DFT results

According to r2SCAN+rVV10 with HSE06 band edges, an As_Ge center in orthorhombic GeSe (in the growth regime where the defect forms most readily) has a formation energy E_f of the defect with charge +1 for a Fermi level at the top of the valence band of 0.31 eV, a formation energy E_f of the defect with charge 0 for a Fermi level at the top of the valence band of 1.36 eV and a formation energy E_f of the defect with charge -1 for a Fermi level at the top of the valence band of 2.17 eV. According to r2SCAN+rVV10, tetragonal Ca₃EuSb₂O (I4mm, tetragonal) has a magnetic moment on the europium atom of 6.83 Bohr magnetons. According to r²SCAN, cubic TiMnIr₂ (Fm3̄m, cubic) has an interband contribution to ε_2 at 3 eV of 28 and an interband contribution to ε_2 at 5 eV of 12. According to r2SCAN+rVV10, amorphous silicon potassium oxide (Si₀.₈₇K₀.₁₃O₁.₈₀₅) (remark: a learned potential made the glass) has a glass-limit thermal conductivity at 300 K from Cahill's formula of 0.91 W/m-K, a high-temperature k_min from the Cahill model of 1.0 W/m-K, a speed of sound (longitudinal) of 5.24 km s⁻¹ and a shear wave velocity of 3.13 km s⁻¹. At the r²SCAN level, the (211) surface of GdFeB4 (Pbam) (remark: on (211), with the saddle 0.22 eV below the gas) shows a dissociative adsorption barrier of gas-phase NH₃ (r2SCAN) of 0.00 eV. At the r²SCAN level, Sr2AmVO6 (Fm-3m) shows a magnetic moment on the americium atom of 4.77 Bohr magnetons, a magnetic moment on the vanadium atom of 0.55 Bohr magnetons and a magnetic moment on the oxygen atom of -0.05 Bohr magnetons. At the r2SCAN+rVV10 level, monoclinic InPa₂Se₆ (C2/m, monoclinic) shows an In 5s projected DOS at the Fermi level (states/eV per In atom) of 0.040, an In 5p projected DOS at the Fermi level (states/eV per In atom) of 0.012, a Pa 6d projected DOS at the Fermi level (states/eV per Pa atom) of 0.062, a Pa 5f projected DOS at the Fermi level (states/eV per Pa atom) of 1.11 and a Se 4p projected DOS at the Fermi level (states/eV per Se atom) of 0.025. According to r2SCAN and HSE06, trigonal BaRhTeO₆ (P312, trigonal) has a maximum longitudinal piezoelectric coefficient e_33* of 0.21 C/m², a maximum longitudinal piezoelectric coefficient d_33* of 2.8 pC/N, a largest piezoelectric shear constant d of 6.2 pC/N, a hydrostatic piezoelectric strain coefficient (magnitude) of 0.0 pC/N, a maximum longitudinal g coefficient of 26.5 mV m/N and a maximum piezoelectric coupling k² for the thickness mode of 0.2 %. At the r²SCAN level, tetragonal Ti₄WIr₃(104) (I4/mmm, tetragonal) shows a surface energy of 2.74 J m-2. According to r2SCAN+rVV10 with HSE06 band edges, a Ni_Mg center in tetragonal MgCd₄S₅ (I4̄, tetragonal) (in the growth regime where the defect forms most readily) has a formation energy E_f of the defect with charge +2 for a Fermi level at the top of the valence band of 0.60 eV, a formation energy E_f of the defect with charge +1 for a Fermi level at the top of the valence band of -0.10 eV, a formation energy E_f of the defect with charge 0 for a Fermi level at the top of the valence band of 0.52 eV, a formation energy E_f of the defect with charge -1 for a Fermi level at the top of the valence band of 2.95 eV and a formation energy E_f of the defect with charge -2 for a Fermi level at the top of the valence band of 6.50 eV. At the r2SCAN+rVV10 level, amorphous Hf59Ti31Si10 oxide (remark: a learned potential made the glass) shows a mean Z*_Hf of 5.11 e, a mean Z*_O of -2.43 e, a mean Z*_Si of 3.71 e and a mean Z*_Ti of 4.78 e. At the r2SCAN + SOC level, tetragonal TiMnPt₂ (P4/mmm, tetragonal) shows a magnetic anisotropy constant K of 2.76 MJ/m³, a MCA energy of 1.0 meV per magnetic atom, a μ₀H_K of 12 T, a κ (magnetic hardness) of 3.28, a theoretical maximum energy product of 64 kJ/m³ and a spin magnetisation of 0.57 T. According to r²SCAN, Ca2GeB2O7 (P-421m) has an rms displacement of Ca along c at 298 K of 0.074 Å, a root mean square atomic displacement (Ca, ⊥ c, 298 K) of 0.073 Å, an rms displacement of Ge along c at 298 K of 0.062 Å, a root mean square atomic displacement (Ge, ⊥ c, 298 K) of 0.055 Å, an rms displacement of B along c at 298 K of 0.064 Å and a root mean square atomic displacement (B, ⊥ c, 298 K) of 0.069 Å. According to r2SCAN with HSE06 band edges, a Cr_Ga center in monoclinic BaGa₂Si₂O₈ (C2/c, monoclinic) (8f (0.13, 0.43, 0.89)) has a spectral width of the emission at T = 300 K (h⁺ capture, initial q = 0) of 0.87 eV. According to r²SCAN, Nb2BN (Cmcm) has an unscreened plasma energy ħω_pl of 4.8 eV, an RMS Fermi speed of 0.58 ×10⁶ m/s, a logarithmic average phonon frequency ω_log of 25 meV, an Allen–Dynes root-mean-square phonon frequency ω_2 of 36 meV, an EPC constant λ × second moment of the phonon energy ⟨ω²⟩ of 730 meV² and a median phonon energy weighted by α²F(ω)/ω of 23 meV. According to HSE06, the Cuᵢ-La_Al associate in α-Al₂O₃ (R3̄c, rhombohedral) (remark: the host may rearrange around La_Al–Cu_i(-1)) has an E(-/+) - E_VBM of 7.03 eV and an E_CBM - E(-/+) of 1.08 eV. According to r²SCAN, orthorhombic BaPd₅Si₃ (Cmcm, orthorhombic) (remark: metallic, and in good metals electrons carry most of the heat) has a Pugh's ductility index (B/G) of 2.79, a longitudinal sound velocity of 4.85 km s⁻¹, a transverse acoustic velocity of 2.39 km s⁻¹, an average sound velocity of 2.68 km s⁻¹, a Debye characteristic temperature of 306 K and an amorphous limit of the lattice thermal conductivity of 0.78 W/m-K. At the a dielectric-dependent hybrid + SOC level, the junction between La₀.₅Y₀.₅InO₃ and Sr₀.₅Pb₀.₅HfO₃ grown on Sr₀.₅Pb₀.₅HfO₃(001) (remark: this method failed a lab check: barrier for electrons) shows a conduction-band edge of the second layer above that of the first layer of 0.124 eV. According to r2SCAN + SOC, τ-V₂Co₂₁B₆ has an orbital magnetic moment of vanadium with spins along the a axis of -0.012 Bohr magnetons. At the PET-OMat-S (machine-learned potential) level, Mn3Co5Pd2 (P3m1) shows a mean atomic volume of 11.7 Å³ per atom. According to r2SCAN shifted to the HSE06 gap, monoclinic RbLiZnH₄ (P2₁/m, monoclinic) has a direct absorption edge (α = 1 μm⁻¹) of 5.40 eV, a calculated absorption onset relative to the band gap of 0.14 eV, a direct absorption edge (α = 10 μm⁻¹) of 5.72 eV, a direct absorption coefficient at 589 nm of 0.00 per μm and an ideal PCE at 0.5 μm absorber thickness (direct transitions only) of 0.0 %. At the BLYP level, cubic Pt₇Pd (Fm3̄m, cubic) (remark: doubtful) shows a mean density of states in a window of roughly ±0.2 eV centred on E_F of 1.907 states/eV per atom. According to r²SCAN, Mg2TiTaN4 (P2/m) has an avg. Bader vol. (Mg) of 4.6 Å^3, an avg. Bader vol. (Ti) of 7.6 Å^3, an avg. Bader vol. (Ta) of 9.8 Å^3 and an avg. Bader vol. (N) of 13.6 Å^3. According to HSE06, tetragonal AgCuAl₂Te₄ (I4̄2m, tetragonal) has a magnetic moment per atom of 0.00 μB/atom.